Computed values

- trigonal VRuRh intermetallic (space group P3m1): r2SCAN E_form -0.31 eV atom⁻¹
- orthorhombic Pb2HfOS3 (space group Immm): MS1 direction-averaged hole mass m_h (harmonic mean) 0.287 mₑ
- SrSiO3 (space group Pm-3m): LMBJ calculated widest gap in the density of states around E_F 4.291 eV, calculated energy separation between the highest filled and lowest empty states 4.291 eV
- monoclinic silver palladium fluoride (AgPdF6) (space group Cc): r2SCAN average spin moment per Ag atom including induced moments 1 Bohr magnetons
- InMoAs22Te12Se24 (space group Pm): r²SCAN+rVV10 atomic volume 26.1 Å^3/atom
- MnH12TeO9 (space group R3), at 3 GPa: DSH calculated energy band gap 7.68 eV
- monoclinic titanium tungsten carbide (Ti5WC5) (space group C2/m): r2SCAN E_form -0.82 eV atom⁻¹
- monoclinic sodium strontium plutonium oxide (NaSr2PuO6) (space group P21/c): r²SCAN+U E_hull 0.0 meV per atom, ρ 6.09 g/cc
- monoclinic barium indium thorium telluride (BaIn2ThTe4) (space group P2/m): r²SCAN+rVV10 effective mass of electrons along the crystallographic b axis 0.36 mₑ, conduction-band effective mass at 17° from [101] 1.4 mₑ, conduction-band effective mass at 15° from [10−1] 3.5 mₑ
- tetragonal zirconium titanium silicide (ZrTiSi) (space group I4/mmm), -1.2% biaxial strain in the (001) plane: PET-OMat-S (machine-learned potential) lowest optical phonon frequency at Γ (imaginary shown as negative) 140.0 cm-1
- ZrNi4Sn (space group F-43m), (100) surface, no spin: PBEsol surface energy γ 1.86 J/m2
- triclinic ZrFe3Co3Ga6 intermetallic (space group P-1): r2SCAN ⟨q_Bader⟩(Zr) 1.55 e, ⟨q_Bader⟩(Fe) -0.01 e, ⟨q_Bader⟩(Co) -0.29 e, ⟨q_Bader⟩(Ga) -0.11 e
- tetragonal Y5Al3 intermetallic (space group I4/mcm): r2SCAN 4d-projected electron count per Y site in the occupied bands 2.0, occupied Y 4d band centre relative to E_F -1.33 eV, 3p-projected electron count per Al site in the occupied bands 2.5, occupied Al 3p band centre relative to E_F -1.46 eV
- rhombohedral sodium calcium indium bromide (NaCa2InBr6) (space group R3): MACE-MPA-0 (machine-learned potential) K_0 20 GPa
- hexagonal magnesium boron nitride (Mg3BN3) (space group P63/mmc), conduction-band electrons: r²SCAN with spin–orbit coupling maximum S²σ/τ at 600 K 7.1 ×10¹⁰ W/(m K² s), maximum S²σ/τ at 900 K 12 ×10¹⁰ W/(m K² s)
- orthorhombic Zr2Ir3Pt3 intermetallic (space group Pmmm), (112) slab: r2SCAN workfunction 4.95 eV